Calculated properties

r2SCAN+rVV10 with HSE06 band edges run on AuAlTe2 in P4_2/m, V_Te defect, in the growth that favours it most (remark: further charges may be stable) finished: defect formation enthalpy with the Fermi energy at midgap = 0.95 eV
r2SCAN with HSE06 band edges run on Al5As3S3 in Pmm2, As vacancy, site 1c at 0.5 0 0.26, in the growth that favours it most (remark: further charges may be stable) finished: defect formation enthalpy with the Fermi energy at midgap = 2.76 eV
r2SCAN with HSE06 band edges run on Sr2SmSbO6 in P21/c, O vacancy, site 4e at 0.18 0.03 0.27, in the growth that favours it most (remark: further charges may be stable) finished: defect formation enthalpy with the Fermi energy at midgap = 1.73 eV
r2SCAN+rVV10 with HSE06 band edges run on ordered Ga0.75Al0.25Sb in P-43m, Pr_Ga defect, in the growth that favours it most finished: defect formation enthalpy with the Fermi energy at midgap = 2.56 eV
r2SCAN+rVV10 with HSE06 band edges run on Sr3SnAs4 in Pnma, P_As defect, site 4c at 0.18 0.25 0.79, in the growth that favours it most finished: defect formation enthalpy with the Fermi energy at midgap = 0.03 eV
r2SCAN with HSE06 band edges run on Ca2LaNbO6 in R3, Mg_La defect, in the growth that favours it most (remark: further charges may be stable) finished: defect formation enthalpy with the Fermi energy at midgap = 0.23 eV
r2SCAN+rVV10 with HSE06 band edges run on In2MoO4(TeO3)2 in P2_1/c, O_i defect, in the growth that favours it most finished: defect formation enthalpy with the Fermi energy at midgap = 2.94 eV
r2SCAN with HSE06 band edges run on RbPt2S3 in R-3m, V_Pt defect, site 9e at 0.5 0 0, in the growth that favours it most (remark: further charges may be stable) finished: defect formation enthalpy with the Fermi energy at midgap = 1.41 eV
r2SCAN with HSE06 band edges run on scheelite-type ScVO4 in I41/a, Fe on Sc's site, in the growth that favours it most (remark: further charges may be stable) finished: defect formation enthalpy with the Fermi energy at midgap = 0.98 eV
r2SCAN with HSE06 band edges run on M-YTaO4, Ta_Y defect, in the growth that favours it most finished: defect formation enthalpy with the Fermi energy at midgap = -0.93 eV
r2SCAN with HSE06 band edges run on ordered Ga0.75Al0.25N in Cm, Si_Ga defect, site 2a at 0 0 0, in the growth that favours it most (remark: further charges may be stable) finished: defect formation enthalpy with the Fermi energy at midgap = -0.49 eV
r2SCAN+rVV10 with HSE06 band edges run on SrBiS2F in P4/nmm, La on Sr's site, in the growth that favours it most (remark: further charges may be stable; By its imaginary polar vibration the perfect crystal would distort at 0 K, and these numbers are for the undistorted form; Its formation energy is below zero at every Fermi level, so either the crystal takes up this defect in bulk, or a competing phase that would limit it isn't listed) finished: defect formation enthalpy with the Fermi energy at midgap = -0.95 eV
r2SCAN+rVV10 with HSE06 band edges run on Ag2Al2Te3S in C2, Te on S's site, in the growth that favours it most (remark: Its formation energy is below zero at every Fermi level, so either the crystal takes up this defect in bulk, or a competing phase that would limit it isn't listed) finished: defect formation enthalpy with the Fermi energy at midgap = -0.16 eV
r2SCAN+rVV10 with HSE06 band edges run on chalcostibite-type CuSbSe2, Sb_Se defect, site 4c at 0.12 0.25 0.32, in the growth that favours it most finished: defect formation enthalpy with the Fermi energy at midgap = 0.62 eV
r2SCAN with HSE06 band edges run on pyrite-type MgSe2, F_Se defect, in the growth that favours it most (remark: further charges may be stable) finished: defect formation enthalpy with the Fermi energy at midgap = 1.56 eV
r2SCAN with HSE06 band edges run on double perovskite Ba2YSbO6, Si_Sb defect, in the growth that favours it most (remark: further charges may be stable) finished: defect formation enthalpy with the Fermi energy at midgap = 1.59 eV
r2SCAN with HSE06 band edges run on Y4GeO8 in Pnma, Zr_Y defect, site 4c at 0.02 0.25 0.03, in the growth that favours it most (remark: further charges may be stable) finished: defect formation enthalpy with the Fermi energy at midgap = -0.34 eV
r2SCAN+rVV10 with HSE06 band edges run on BaCu2GeSe4 in P3_121, Sb_Ge defect, in the growth that favours it most finished: defect formation enthalpy with the Fermi energy at midgap = 0.99 eV
r2SCAN+rVV10 with HSE06 band edges run on MgCd4Se5 in I-4, Li on Mg's site, in the growth that favours it most finished: defect formation enthalpy with the Fermi energy at midgap = 0.39 eV
r2SCAN with HSE06 band edges run on RbVO(P2O7) in P2_1/c, Ti_V defect, in the growth that favours it most finished: defect formation enthalpy with the Fermi energy at midgap = 2.02 eV
r2SCAN+rVV10 with HSE06 band edges run on Mg2Al2Se5 in P-3m1, N_Se defect, site 2d at 1/3 2/3 0.4, in the growth that favours it most (remark: further charges may be stable) finished: defect formation enthalpy with the Fermi energy at midgap = 1.36 eV
r2SCAN with HSE06 band edges run on Ba2ZnN2 in I4/mmm, Li_Zn defect, in the growth that favours it most finished: defect formation enthalpy with the Fermi energy at midgap = 1.36 eV
r2SCAN with HSE06 band edges run on Ca2P2S6 in P21/c, Ca vacancy, in the growth that favours it most (remark: further charges may be stable) finished: defect formation enthalpy with the Fermi energy at midgap = -0.13 eV
r2SCAN with HSE06 band edges run on CsY(SeO4)2 in P-3m1, F_O defect, site 2d at 1/3 2/3 0.09, in equilibrium with the phases into which the crystal would decompose (remark: The perfect crystal gains by a distortion that a defect or a carrier set off in another calculation, so it is probably unstable at 0 K, and these numbers are for the undistorted form) finished: defect formation enthalpy with the Fermi energy at midgap = 1.11 eV